At the PBEsol level, Co3 Cu1 Ni2 (space group P4mm) shows a unit cell volume of 63.17 Å³ and a number of formula units Z of 1. At the SOGGA level, Pd7 Sn1 (space group Fm-3m) shows a unit-cell volume (Z = 4) of 477.4 Å³.